Calculations on cubic Mn8Ru4SiGe3 (P-43m) with DFT-PBEsol (remark: doubtful) yield a cell volume of 194.8 Å³ and a number of atoms in the cell of 16. Calculations on tetragonal BaAu3Si (P4/nmm) with r2SCAN+rVV10 yield a cell volume (10 atoms) of 223.6 Å³. Calculations on Mg3HgZn4S8 (R3m) with DFT-r2SCAN yield a cell volume (hexagonal axes, 48 atoms) of 1028 Å³. Calculations on orthorhombic ZrWS2 (Pmm2) with DFT-PBE yield a cell volume of 64.00 Å³ and a number of atoms in the cell of 4.